DFT results

MgNi5Zn4 in P4/mmm | DFT-r2SCAN | plasma frequency 5.61 eV | rms Fermi velocity 7.05 ×10⁵ m/s | resistivity times mean free path 11.7 ×10⁻¹⁶ Ω m² | lowest plasma frequency 5.43 eV | highest plasma frequency 5.96 eV | resistivity times mean free path along best axis 10.1 ×10⁻¹⁶ Ω m²
Pa3N4Se in P4/mmm, No. 123 | DFT-r2SCAN | plasma frequency 0.85 eV | rms Fermi velocity 1.69 ×10⁵ m/s | resistivity times mean free path 123 ×10⁻¹⁶ Ω m² | lowest plasma frequency 0.81 eV | highest plasma frequency 0.94 eV | resistivity times mean free path along best axis 92.6 ×10⁻¹⁶ Ω m²
Pd12Cu3Ga in P4/mmm, No. 123 | DFT-r2SCAN | plasma frequency 5.17 eV | rms Fermi velocity 3.68 ×10⁵ m/s | resistivity times mean free path 8.21 ×10⁻¹⁶ Ω m² | lowest plasma frequency 5.10 eV | highest plasma frequency 5.20 eV | resistivity times mean free path along best axis 8.06 ×10⁻¹⁶ Ω m²
La3Ni2Pd2Ge4 in Immm, No. 71 | DFT-r2SCAN | plasma frequency 3.26 eV | rms Fermi velocity 3.59 ×10⁵ m/s | resistivity times mean free path 18.1 ×10⁻¹⁶ Ω m² | lowest plasma frequency 2.41 eV | highest plasma frequency 3.78 eV | resistivity times mean free path along best axis 12.8 ×10⁻¹⁶ Ω m²
Zr5Ru6Sn in Immm, No. 71 | DFT-r2SCAN | plasma frequency 1.97 eV | rms Fermi velocity 4.34 ×10⁵ m/s | resistivity times mean free path 58.9 ×10⁻¹⁶ Ω m² | lowest plasma frequency 1.85 eV | highest plasma frequency 2.17 eV | resistivity times mean free path along best axis 49.2 ×10⁻¹⁶ Ω m²
TiTaAlC in P-3m1 | DFT-r2SCAN | plasma frequency 3.36 eV | rms Fermi velocity 5.02 ×10⁵ m/s | resistivity times mean free path 23.4 ×10⁻¹⁶ Ω m² | lowest plasma frequency 1.38 eV | highest plasma frequency 4.00 eV | resistivity times mean free path along best axis 16.8 ×10⁻¹⁶ Ω m²
Zr3Cu2Zn in P4/mmm | DFT-r2SCAN | plasma frequency 3.34 eV | rms Fermi velocity 3.26 ×10⁵ m/s | resistivity times mean free path 16.0 ×10⁻¹⁶ Ω m² | lowest plasma frequency 3.02 eV | highest plasma frequency 3.49 eV | resistivity times mean free path along best axis 14.0 ×10⁻¹⁶ Ω m²
LaYAg2 in P4/mmm, No. 123 | DFT-r2SCAN | plasma frequency 4.51 eV | rms Fermi velocity 5.58 ×10⁵ m/s | resistivity times mean free path 13.9 ×10⁻¹⁶ Ω m² | lowest plasma frequency 4.31 eV | highest plasma frequency 4.88 eV | resistivity times mean free path along best axis 12.1 ×10⁻¹⁶ Ω m²
Y2MgPd2 in Immm, No. 71 | DFT-r2SCAN | plasma frequency 4.09 eV | rms Fermi velocity 4.82 ×10⁵ m/s | resistivity times mean free path 15.0 ×10⁻¹⁶ Ω m² | lowest plasma frequency 3.10 eV | highest plasma frequency 5.41 eV | resistivity times mean free path along best axis 9.41 ×10⁻¹⁶ Ω m²
GaCr3VSe8 in R3m | DFT-r2SCAN | plasma frequency 0.55 eV | rms Fermi velocity 0.97 ×10⁵ m/s | resistivity times mean free path 179 ×10⁻¹⁶ Ω m² | lowest plasma frequency 0.53 eV | highest plasma frequency 0.58 eV | resistivity times mean free path along best axis 150 ×10⁻¹⁶ Ω m²
Rh2TaGa in I4/mmm, No. 139 | DFT-r2SCAN | plasma frequency 3.00 eV | rms Fermi velocity 4.16 ×10⁵ m/s | resistivity times mean free path 28.2 ×10⁻¹⁶ Ω m² | lowest plasma frequency 1.87 eV | highest plasma frequency 4.47 eV | resistivity times mean free path along best axis 14.8 ×10⁻¹⁶ Ω m²
Zr5Sn3Te in P63/mcm, No. 193 | DFT-r2SCAN | plasma frequency 2.25 eV | rms Fermi velocity 3.69 ×10⁵ m/s | resistivity times mean free path 38.3 ×10⁻¹⁶ Ω m² | lowest plasma frequency 1.94 eV | highest plasma frequency 2.77 eV | resistivity times mean free path along best axis 26.1 ×10⁻¹⁶ Ω m²
Y2ZrRu in Imm2 | DFT-r2SCAN | plasma frequency 3.56 eV | rms Fermi velocity 3.80 ×10⁵ m/s | resistivity times mean free path 15.6 ×10⁻¹⁶ Ω m² | lowest plasma frequency 3.27 eV | highest plasma frequency 3.90 eV | resistivity times mean free path along best axis 12.2 ×10⁻¹⁶ Ω m²
Sr2AgAu4Si3 in P-4m2, No. 115 | DFT-r2SCAN | plasma frequency 4.67 eV | rms Fermi velocity 7.14 ×10⁵ m/s | resistivity times mean free path 17.0 ×10⁻¹⁶ Ω m² | lowest plasma frequency 4.01 eV | highest plasma frequency 4.96 eV | resistivity times mean free path along best axis 14.8 ×10⁻¹⁶ Ω m²
V13Mo2 in P-1, No. 2 | DFT-r2SCAN | plasma frequency 3.71 eV | rms Fermi velocity 2.62 ×10⁵ m/s | resistivity times mean free path 10.5 ×10⁻¹⁶ Ω m² | lowest plasma frequency 3.44 eV | highest plasma frequency 3.97 eV | resistivity times mean free path along best axis 9.45 ×10⁻¹⁶ Ω m²
Nb3GaN in Cmcm, No. 63 | DFT-r2SCAN | plasma frequency 3.75 eV | rms Fermi velocity 4.19 ×10⁵ m/s | resistivity times mean free path 15.9 ×10⁻¹⁶ Ω m² | lowest plasma frequency 3.10 eV | highest plasma frequency 4.74 eV | resistivity times mean free path along best axis 10.5 ×10⁻¹⁶ Ω m²
La2Y3Ge4 in P21/c, No. 14 | DFT-r2SCAN | plasma frequency 1.62 eV | rms Fermi velocity 2.30 ×10⁵ m/s | resistivity times mean free path 48.3 ×10⁻¹⁶ Ω m² | lowest plasma frequency 1.00 eV | highest plasma frequency 1.98 eV | resistivity times mean free path along best axis 34.0 ×10⁻¹⁶ Ω m²
YNiGa in P-62m, No. 189 | DFT-r2SCAN | plasma frequency 4.10 eV | rms Fermi velocity 3.83 ×10⁵ m/s | resistivity times mean free path 12.5 ×10⁻¹⁶ Ω m² | lowest plasma frequency 3.46 eV | highest plasma frequency 5.14 eV | resistivity times mean free path along best axis 8.25 ×10⁻¹⁶ Ω m²
La4Pd10In21 in C2/m, No. 12 | DFT-r2SCAN | plasma frequency 3.31 eV | rms Fermi velocity 5.32 ×10⁵ m/s | resistivity times mean free path 25.7 ×10⁻¹⁶ Ω m² | lowest plasma frequency 1.94 eV | highest plasma frequency 4.94 eV | resistivity times mean free path along best axis 12.2 ×10⁻¹⁶ Ω m²
Fe7GaN2 in Fm-3m, No. 225 | DFT-r2SCAN | plasma frequency 3.13 eV | rms Fermi velocity 2.60 ×10⁵ m/s | resistivity times mean free path 15.9 ×10⁻¹⁶ Ω m² | spin polarisation of current 22 %
Fe4Ni3Pt4 in Immm, No. 71 | DFT-r2SCAN | plasma frequency 5.21 eV | rms Fermi velocity 4.57 ×10⁵ m/s | resistivity times mean free path 10.7 ×10⁻¹⁶ Ω m² | lowest plasma frequency 4.04 eV | highest plasma frequency 6.34 eV | resistivity times mean free path along best axis 6.42 ×10⁻¹⁶ Ω m²
Ba2Pt4BiSb3 in P-4m2 | r2SCAN+rVV10 | plasma frequency 3.84 eV | rms Fermi velocity 5.42 ×10⁵ m/s | resistivity times mean free path 20.4 ×10⁻¹⁶ Ω m² | lowest plasma frequency 2.39 eV | highest plasma frequency 4.39 eV | resistivity times mean free path along best axis 15.3 ×10⁻¹⁶ Ω m²
ZrNi4 in Imma, No. 74 | DFT-r2SCAN | plasma frequency 2.60 eV | rms Fermi velocity 2.67 ×10⁵ m/s | resistivity times mean free path 22.3 ×10⁻¹⁶ Ω m² | lowest plasma frequency 1.89 eV | highest plasma frequency 3.05 eV | resistivity times mean free path along best axis 17.1 ×10⁻¹⁶ Ω m²
Dy3Ir3Ga8 in Immm | DFT-r2SCAN | plasma frequency 2.89 eV | rms Fermi velocity 3.61 ×10⁵ m/s | resistivity times mean free path 23.4 ×10⁻¹⁶ Ω m² | lowest plasma frequency 2.16 eV | highest plasma frequency 3.20 eV | resistivity times mean free path along best axis 19.7 ×10⁻¹⁶ Ω m²